Calculations on CsRbK2Pt2Te4 (No. 5) with r2SCAN yield a θD from elastic constants of 128.6 K. With r2SCAN+rVV10, we obtain for C13H16Br2Zr (No. 2) a single-crystal elastic constant C24 of 1.3 GPa, a single-crystal elastic constant C25 of 2.1 GPa, a single-crystal elastic constant C26 of -1.8 GPa, a single-crystal elastic constant C34 of -0.8 GPa, a single-crystal elastic constant C35 of -0.9 GPa and a single-crystal elastic constant C36 of 0.2 GPa. With r2SCAN, we obtain for BiCoS (P213) a G of 76.8 GPa, a Young modulus of 187 GPa, a Poisson coefficient of 0.22, a mass density of 9.43 g/cm3, a modulus of hydrostatic compression of 109 GPa and a universal elastic anisotropy (AU) of 0.11. Calculations on CuNiSbS3 (No. 19) with r2SCAN yield an electron occupation of the 3d subshell per copper atom of 9.7, a mean energy of the filled copper 3d states measured from the valence band edge of -2.16 eV, an electron occupation of the 3d subshell per nickel atom of 8.7, a mean energy of the filled nickel 3d states measured from the valence band edge of -1.83 eV, an electron occupation of the 5s subshell per antimony atom of 1.8 and a mean energy of the filled antimony 5s states measured from the valence band edge of -8.86 eV.